cubic perovskite-type SrMoO₃(110) with a Sn(100) overlayer by r2SCAN+rVV10 -> work of separation 1.06 J/m², work of adhesion (at most twice the metal's surface energy) 1.06 J/m², contact angle 38 degrees, spacing 2.18 Å